First-principles data

Rb3Zn2PdF9 in P-3m1 / r2SCAN / formation energy per atom -2.58 eV atom⁻¹